tetragonal Cu2AuGeSe4 (I-42m) by r2SCAN meta-GGA => real part ε1 of the complex permittivity for 633 nm light 3.7, imaginary part of the dielectric function at 633 nm 6.1